compound, symmetry, system, theory, remark, result
kilchoanite (tricalcium disilicate), -, -, DFT (r2SCAN), -, mean on site force constant (Ca) 139 N/m; mean on site force constant (Si) 741 N/m; mean on site force constant (O) 284 N/m
Hf6Al2PN, C2/m, -, DFT (PBEsol), -, density of states within about 0.2 eV of the Fermi level 0.505 states/eV per atom
"Si (100) with a Hf5Si3 overlayer, with Cl segregated at the interface", -, -, r2SCAN with HSE06 band edges, this method failed its lab check, electron barrier 0.28 eV; hole barrier 0.84 eV
trigonal TaCo2P2, P-3m1, -, vdW-DF3-opt2, -, volume 13.0 Å³ per atom
tetragonal Eu2ZnSi2O7, P-42_1m, -, hybrid DFT (HSE06), -, calculated band gap 2.08 eV
δ-GeS2, I41/acd, "(101) surface, ending in S over Ge, S, S, GeS and S, from the bulk band edges", r2SCAN+rVV10, -, surface ionization energy 5.93 eV
Gd12Ga4O23, Pm, "gap: HSE06, wavelength: 589, thickness: 500", "an independent-particle absorption spectrum (r2SCAN, shifted to HSE06's gap)", -, calculated height of the onset of absorption above the band gap 0.22 eV; refractive index at 589 nm 2.09; birefringence at 589 nm 0.030
monoclinic Ni(BF4)2, C2/c, -, r2SCAN+U+rVV10, -, elastic constant (C11) 48.0 GPa; elastic constant (C12) 13.6 GPa; elastic constant (C13) 13.2 GPa; elastic constant (C22) 14.2 GPa; elastic constant (C23) 4.2 GPa; elastic constant (C33) 32.9 GPa
orthorhombic BaSrInSn, Amm2, -, DFT (r2SCAN), -, bulk modulus 30 GPa
rhombohedral Na2LiHoCl6, R3, -, r2SCAN+rVV10, -, distance to the next valence band 0.01 eV
tetragonal Ba2Ca2BiPO, I4mm, p-type carriers, r2SCAN+SOC, "The undoped crystal's own electrons and holes change the coefficient by 10 μV/K or more up to 10¹⁸ per cm³ at 300 K, up to 10¹⁹ at 600 K and up to 10¹⁹ at 900 K, and the second set's often at heavier doping and lower temperature too. Those values hang on the gap, and on giving electrons and holes the same relaxation time. r2SCAN usually makes a gap too narrow. HSE06 gives these bands a gap of 0.37 eV", Seebeck coefficient at 900 K (doping 1e+18 per cm³) 5 μV/K; Seebeck coefficient at 900 K (doping 1e+19 per cm³) 99 μV/K; Seebeck coefficient at 900 K (doping 1e+20 per cm³) 142 μV/K
orthorhombic Cs(NH3)NH2, Pnma, p-type carriers, HSE06+SOC, "The holes are so heavy that they may hop rather than move in bands, which the calculation assumes", highest power factor over relaxation time (300 K) 13 ×10¹⁰ W/(m K² s); highest power factor over relaxation time (600 K) 16 ×10¹⁰ W/(m K² s); highest power factor over relaxation time (900 K) 15 ×10¹⁰ W/(m K² s)
orthorhombic La2TeS2, Pnma, -, HSE06+D3, -, calculated least direct gap 0.63 eV; calculated band gap with spin-orbit coupling 0.44 eV; density 5.93 g/cm³; energy above competing phases 10 meV/atom
orthorhombic Ba2SrF6, Immm, p-type carriers, HSE06+SOC, "The holes are so heavy that they may hop rather than move in bands, which the calculation assumes", Seebeck coefficient at 900 K (doping 1e+18 per cm³) 914 μV/K; Seebeck coefficient at 900 K (doping 1e+19 per cm³) 716 μV/K; Seebeck coefficient at 900 K (doping 1e+20 per cm³) 518 μV/K; Seebeck coefficient at 900 K (doping 1e+21 per cm³) 320 μV/K
orthorhombic Sc5Pd6In, Immm, -, DFT (r2SCAN), -, nearest neighbours (Sc–Pd) 2.78 Å; nearest neighbours (Pd–In) 2.92 Å
monoclinic CdC6O4Cl2·3H2O, C2/c, p-type carriers, r2SCAN+SOC, "The undoped crystal's own electrons and holes change the coefficient by 10 μV/K or more up to 10¹⁸ per cm³ at 900 K, and the second set's often at heavier doping and lower temperature too. Those values hang on the gap, and on giving electrons and holes the same relaxation time. r2SCAN usually makes a gap too narrow. HSE06 gives these bands a gap of 2.11 eV; The holes are so heavy that they may hop rather than move in bands, which the calculation assumes", Seebeck coefficient at 600 K (doping 1e+18 per cm³) 752 μV/K; Seebeck coefficient at 600 K (doping 1e+19 per cm³) 554 μV/K; Seebeck coefficient at 600 K (doping 1e+20 per cm³) 355 μV/K; Seebeck coefficient at 600 K (doping 1e+21 per cm³) 153 μV/K